{"formula": "FeLaSi2", "sg": "Cmcm", "xc": "r2SCAN meta-GGA", "magnetic moment [μB per formula unit]": 0.00}
{"formula": "Cu3Ni3Ti2", "sg": "Pmm2", "xc": "r2SCAN meta-GGA", "magnetic moment [μB per formula unit]": 0.00}
{"formula": "Cs5Y4O8", "sg": "R-3m", "xc": "r²SCAN+rVV10", "remark": "the magnetic order is undecided", "magnetic moment [μB per formula unit]": 0.52}
{"formula": "Y4AgIn", "sg": "P4/mmm", "xc": "r2SCAN meta-GGA", "magnetic moment [μB per formula unit]": 2.55}
{"formula": "MnMg3Te4", "sg": "P-4m2", "xc": "r²SCANh", "magnetic moment [μB per formula unit]": 0.00}
{"formula": "PrCr2Si2C", "sg": "P4/mmm", "xc": "DFT (PBE)", "remark": "4f moments left out", "magnetic moment [μB per formula unit]": 1.53}
{"formula": "Rb3Cu4O8", "sg": "P-1", "xc": "r2SCAN meta-GGA", "magnetic moment [μB per formula unit]": 1.00}
{"formula": "Nb2FeCa3O9", "sg": "P-3m1", "xc": "PBEsol+SOC", "remark": "another spin order may be lower", "magnetic moment [μB per formula unit]": 4.00}
{"formula": "CoAgF3", "sg": "Pnma", "xc": "r²SCAN+U", "magnetic moment [μB per formula unit]": 0.00}
{"formula": "Sn2Mn3Zr3Si", "sg": "P-62m", "xc": "r2SCAN meta-GGA", "magnetic moment [μB per formula unit]": 8.61}
{"formula": "AuCu3Te2", "sg": "I4132", "xc": "r²SCAN+rVV10", "magnetic moment [μB per formula unit]": 0.00}
{"formula": "CuCoMg", "sg": "Imma", "xc": "r2SCAN meta-GGA", "magnetic moment [μB per formula unit]": 0.00}
{"formula": "Ba2RuTaO6", "sg": "Fm-3m", "xc": "vdW-DF-C09", "magnetic moment [μB per formula unit]": 0.86}
{"formula": "Ni8Gd2SiGe", "sg": "Immm", "xc": "r2SCAN meta-GGA", "remark": "another spin order may be lower", "magnetic moment [μB per formula unit]": 14.20}
{"formula": "Pt2MnSe6", "sg": "C2/m", "xc": "DFT-LDA", "remark": "other calculations of this phase find no net moment", "magnetic moment [μB per formula unit]": 2.96}
{"formula": "Ni2MnV3P6O24", "sg": "P1", "xc": "r²SCAN+U", "magnetic moment [μB per formula unit]": 12.00}